TiLa2S5 [Pnma] (T/K = 600) was studied in r2SCAN, where its median mean free path (MFP) of heat-conducting phonons equals 12 nm, its v_median of heat-carrying phonons equals 2.7 km/s and its median lifetime of heat-carrying phonons equals 3.8 ps.